DFT results

| Crystal | Space group | Functional | Cu quadrupolar coupling constant C<sub>Q</sub> (absolute value) [MHz] | Highest NQR transition frequency for Cu [MHz] | Zn-site V<sub>zz</sub> [×10²¹ V/m²] | Zinc electric field gradient (EFG) asymmetry parameter | Zn quadrupolar coupling constant C<sub>Q</sub> (absolute value) [MHz] | Highest NQR transition frequency for Zn [MHz] |
|---|---|---|---|---|---|---|---|---|
| Ti<sub>2</sub>CuZn | P4/mmm | DFT-r2SCAN | 13.9 | 6.93 | -4.05 | 0.00 | 11.9 | 3.58 |